non-crystalline S0.76Sb0.24
functional: r2SCAN+rVV10
remark: a learned potential made the glass
static permittivity ε_s: 16.3